Simulation summary

## Br2N2Os [Immm, No. 71]
rev-vdW-DF2 results
magnetization M: 0.00 μB per atom